Calculated properties

Task: estimate the PBEsol+U+V (U and V by linear response) result for Ti₃VO₈ (No. 21) (element: V).
Answer: DFT+U+V bandgap E_g (PBEsol functional) 3.36 eV